DFT results

Calculations on TaCuAl (Amm2) with r²SCAN yield an orbital-resolved DOS at EF for Ta 5d (eV⁻¹ per Ta atom) of 0.81, an orbital-resolved DOS at EF for Cu 3d (eV⁻¹ per Cu atom) of 0.14 and an orbital-resolved DOS at EF for Al 3p (eV⁻¹ per Al atom) of 0.13.
Calculations on La8As4PS3 (R-3m) with r2SCAN+rVV10 yield an orbital-resolved DOS at EF for La 5d (eV⁻¹ per La atom) of 0.51, an orbital-resolved DOS at EF for La 4f (eV⁻¹ per La atom) of 0.083, an orbital-resolved DOS at EF for As 4s (eV⁻¹ per As atom) of 0.001, an orbital-resolved DOS at EF for As 4p (eV⁻¹ per As atom) of 0.078, an orbital-resolved DOS at EF for P 3p (eV⁻¹ per P atom) of 0.078 and an orbital-resolved DOS at EF for S 3p (eV⁻¹ per S atom) of 0.047.
Calculations on Y3Ru4Ga4 (I-43m) with r²SCAN yield an orbital-resolved DOS at EF for Y 4d (eV⁻¹ per Y atom) of 0.65, an orbital-resolved DOS at EF for Ru 4d (eV⁻¹ per Ru atom) of 0.86, an orbital-resolved DOS at EF for Ga 4s (eV⁻¹ per Ga atom) of 0.023 and an orbital-resolved DOS at EF for Ga 4p (eV⁻¹ per Ga atom) of 0.39.
Calculations on AlPd2ScSr (I-4m2) with r²SCAN yield an orbital-resolved DOS at EF for Sr 4d (eV⁻¹ per Sr atom) of 0.56, an orbital-resolved DOS at EF for Sc 3d (eV⁻¹ per Sc atom) of 0.84, an orbital-resolved DOS at EF for Pd 4d (eV⁻¹ per Pd atom) of 0.18 and an orbital-resolved DOS at EF for Al 3p (eV⁻¹ per Al atom) of 0.76.
Calculations on Sc4CoZn (C2/c) with r²SCAN yield an orbital-resolved DOS at EF for Sc 3d (eV⁻¹ per Sc atom) of 0.77, an orbital-resolved DOS at EF for Co 3d (eV⁻¹ per Co atom) of 0.30 and an orbital-resolved DOS at EF for Zn 3d (eV⁻¹ per Zn atom) of 0.012.
Calculations on AlGa2Sc2 (Fdd2) with r²SCAN yield an orbital-resolved DOS at EF for Sc 3d (eV⁻¹ per Sc atom) of 1.13, an orbital-resolved DOS at EF for Ga 4s (eV⁻¹ per Ga atom) of 0.038, an orbital-resolved DOS at EF for Ga 4p (eV⁻¹ per Ga atom) of 0.31 and an orbital-resolved DOS at EF for Al 3p (eV⁻¹ per Al atom) of 0.19.
With r²SCAN, we obtain for CeTiGe (I4/mmm) an orbital-resolved DOS at EF for Ce 5d (eV⁻¹ per Ce atom) of 0.29, an orbital-resolved DOS at EF for Ce 4f (eV⁻¹ per Ce atom) of 0.67, an orbital-resolved DOS at EF for Ti 3d (eV⁻¹ per Ti atom) of 0.27, an orbital-resolved DOS at EF for Ge 4s (eV⁻¹ per Ge atom) of 0.003 and an orbital-resolved DOS at EF for Ge 4p (eV⁻¹ per Ge atom) of 0.058.
With r²SCAN, we obtain for Sr5CaAg6 (Immm) an orbital-resolved DOS at EF for Sr 4d (eV⁻¹ per Sr atom) of 1.13, an orbital-resolved DOS at EF for Ca 3d (eV⁻¹ per Ca atom) of 0.75 and an orbital-resolved DOS at EF for Ag 4d (eV⁻¹ per Ag atom) of 0.034.
Calculations on Hf5Ge3N (P63/mcm) with r²SCAN yield an orbital-resolved DOS at EF for Hf 5d (eV⁻¹ per Hf atom) of 0.49, an orbital-resolved DOS at EF for Ge 4s (eV⁻¹ per Ge atom) of 0.004, an orbital-resolved DOS at EF for Ge 4p (eV⁻¹ per Ge atom) of 0.079 and an orbital-resolved DOS at EF for N 2p (eV⁻¹ per N atom) of 0.057.
With r²SCAN, we obtain for Co4PrB (P6/mmm) an orbital-resolved DOS at EF for Pr 5d (eV⁻¹ per Pr atom) of 0.33, an orbital-resolved DOS at EF for Co 3d (eV⁻¹ per Co atom) of 0.56 and an orbital-resolved DOS at EF for B 2p (eV⁻¹ per B atom) of 0.20.
Calculations on Sc3Zr13 (Amm2) with r²SCAN yield an orbital-resolved DOS at EF for Sc 3d (eV⁻¹ per Sc atom) of 0.98 and an orbital-resolved DOS at EF for Zr 4d (eV⁻¹ per Zr atom) of 1.34.
With r²SCAN, we obtain for Zn3MnZr4 (P4/mmm) an orbital-resolved DOS at EF for Zr 4d (eV⁻¹ per Zr atom) of 0.65, an orbital-resolved DOS at EF for Mn 3d (eV⁻¹ per Mn atom) of 0.87 and an orbital-resolved DOS at EF for Zn 3d (eV⁻¹ per Zn atom) of 0.008.